DFT results

| crystal | symmetry | case | method | remark | result |
|---|---|---|---|---|---|
| K2Zn(H2P2O7)2·2H2O | P-1, No. 2 | Zn antisite on the K site | r2SCAN with HSE06 band edges | - | ε(+1/0) − E_v 4.24 eV; E_c − ε(+1/0) 2.89 eV; ε(0/-1) − E_v 4.79 eV; E_c − ε(0/-1) 2.34 eV |
| Tb2S3 | Pnma | Tb vacancy, site 4c at 0.19 0.25 0.5 | r2SCAN with HSE06 band edges | further charges may be stable; 4f levels left out | ε(+1/-3) − E_v 0.85 eV; E_c − ε(+1/-3) 0.48 eV |